{"formula": "CaPt3B", "sg": "P4mm", "xc": "DFT (PBEsol)", "volume of the unit cell (5 atoms) [Å³]": 77.04}
{"formula": "Sn₄P₃", "sg": "R3̄m, #166", "xc": "r2SCAN+rVV10", "volume of the unit cell (hexagonal axes, Z = 3) [Å³]": 481.7, "volume per atom [Å³]": 22.94}